First-principles data

iridium sesquisulfide in Pbcn, S self-interstitial, in the growth regime where the defect forms most readily by r2SCAN with HSE06 band edges => formation energy with Fermi level at valence band top (charge +2) 4.57 eV, formation energy with Fermi level at valence band top (charge +1) 5.13 eV, formation energy with Fermi level at valence band top (charge 0) 5.75 eV, formation energy with Fermi level at valence band top (charge -1) 7.60 eV, formation energy with Fermi level at valence band top (charge -2) 9.66 eV